Simulation summary

Within r2SCAN+rVV10, ZrSc2K2S6 (space group C2/m) is found to have a unit cell volume (22 atoms) of 537.5 Å³ and a volume per atom of 24.43 Å³.
HfPd2Ge2 (space group I4/mmm) was studied in MS0, where its unit cell volume (10 atoms) equals 164.2 Å³.
Within GAM, Sr2OSe (space group Cmcm) is found to have a unit cell volume (16 atoms) of 429.4 Å³.
K3CdB5O10 (space group P21/c) was studied in HSE06+D3, where its unit cell volume (76 atoms) equals 1006 Å³.
ZnMgSi2As4 (space group I-4) was studied in r2SCAN meta-GGA, where its unit cell volume equals 359.2 Å³ and its number of formula units Z equals 2.
LiSbO2 (space group P4/nmm) was studied in DFT (PBEsol), where its unit cell volume equals 104.1 Å³ and its number of formula units Z equals 2.
Within DFT (PBEsol), NiCo2Si6 (space group P-3m1) is found to have a unit cell volume of 113.3 Å³ and a number of formula units Z of 1.
Within MACE-MPA-0 (machine-learned potential), Al3CoRh2 (space group P4/mmm) is found to have a unit cell volume of 77.47 Å³ and a number of formula units Z of 1.